Simulation summary

orthorhombic Ge1 O4 Si1 in No. 65
functional: PET-OMAD-S (machine-learned potential)
lowest zone-center optical phonon frequency (negative if imaginary): 159.7 cm⁻¹
coefficient of linear expansion at 300 K averaged over the three principal axes: 5.203 ppm/°C
mode-averaged Grüneisen parameter at T = 300 K: 1.284
C_p at 300 K: 95.76 J/(mol K)
entropy S at T = 298.15 K: 68.82 J/(mol K)

orthorhombic Cs1 Ho1 Se3 Zn1 in No. 63
functional: r2SCAN+rVV10
vibrational entropy at 50 K: 43.2 J/(mol K)
vibrational entropy at 100 K: 106.8 J/(mol K)
vibrational entropy at 200 K: 196.2 J/(mol K)
vibrational entropy at 298 K: 253.2 J/(mol K)
vibrational entropy at 600 K: 355.8 J/(mol K)
vibrational entropy at 1000 K: 432.0 J/(mol K)

orthorhombic Cu14 Rh1 Zn1 in No. 38
functional: DFT-r2SCAN
hull distance: 28 meV/atom
cohesive energy: 3.87 eV atom⁻¹
DOS at E_F: 0.36 per eV per atom
γ_band: 13.6 mJ/(mol K²)
density: 9.35 g/cc

tetragonal Al4 Ni15 V1 in No. 123
functional: PBEsol+DMFT at 600 K with a fixed double counting
share of the density of states projected onto magnetic ions at the poorer gap edge in dynamical mean-field theory (0 if there is no gap or a wide band sets it): 0.00 %
electronic heat capacity coefficient by DMFT: 69.8 mJ/(mol K²)

rhombohedral Cu4 In1 P10 in No. 160
functional: DFT-r2SCAN
hull distance: 31 meV/atom
cohesive energy: 3.62 eV atom⁻¹
DOS at E_F: 0.31 per eV per atom
γ_band: 10.9 mJ/(mol K²)
density: 4.15 g/cc

MgPbSSe in R3m
functional: DFT-PBEsol
lowest zone-center optical phonon frequency (negative if imaginary): 74.25 cm⁻¹
coefficient of linear expansion at 300 K averaged over the three principal axes: 17.00 ppm/°C
basal-plane linear expansion coefficient α_⊥ at 300 K: 16.23 ppm/°C
linear expansion coefficient α_∥c at 300 K: 18.56 ppm/°C
mode-averaged Grüneisen parameter at T = 300 K: 1.857
C_p at 300 K: 98.16 J/(mol K)

Rh6CuNiAl4 in I4/mmm
functional: PBEsol+DMFT
Sommerfeld constant: 30.35 mJ/(mol K²)

orthorhombic Au1 B2 Ti2 in No. 65
functional: PBEsol+DMFT
Sommerfeld constant: 4.620 mJ/(mol K²)

amorphous Ta75Al25 oxide
functional: r2SCAN+rVV10
remark: a learned potential made the glass
vibrational entropy at 300 K: 2.30 k_B per atom
zero-point energy: 75.9 meV/atom

trigonal Rh3 Si2 in No. 164
functional: DFT-r2SCAN
hull distance: 0.0 meV/atom
cohesive energy: 5.99 eV atom⁻¹
DOS at E_F: 0.23 per eV per atom
γ_band: 2.70 mJ/(mol K²)
density: 8.79 g/cc

tetragonal C1 Ga1 Mn2 Ni1 in No. 123
functional: DFT-r2SCAN
hull distance: 114 meV/atom
cohesive energy: 4.44 eV atom⁻¹
DOS at E_F: 0.42 per eV per atom
γ_band: 4.95 mJ/(mol K²)
density: 7.14 g/cc

monoclinic Hf2 Rh3 in No. 12
functional: DFT-r2SCAN
hull distance: 0.0 meV/atom
cohesive energy: 6.76 eV atom⁻¹
DOS at E_F: 0.35 per eV per atom
γ_band: 4.15 mJ/(mol K²)
density: 13.53 g/cc
spin-orbit-corrected formation energy per atom: -0.952 eV atom⁻¹